DFT results

When cubic CoScTe [F-43m, #216] is calculated with the RPA on formation and cohesion (on r2SCAN's orbitals) (remark: from ferromagnetic hcp Co), the ΔEf^RPA is -0.82 eV atom⁻¹.

We ran the RPA on formation and cohesion (on r2SCAN's orbitals) on rhombohedral BaSn3S4 [R-3m, #166] (remark: from white Sn) and found that its ΔEf^RPA is -0.90 eV atom⁻¹.